{"compound": "Ba₆Br₃IPt₂", "space_group": "C2/m", "method": "r2SCAN+rVV10", "energy above hull (E_hull) [meV/atom]": 23, "cohesive energy of the solid [eV per atom]": 4.17, "density of states at the Fermi energy [per eV per atom]": 0.41, "bare Sommerfeld coefficient [mJ/(mol K²)]": 11.4, "density [g cm⁻³]": 5.86, "SOC-corrected formation energy [eV per atom]": -1.524}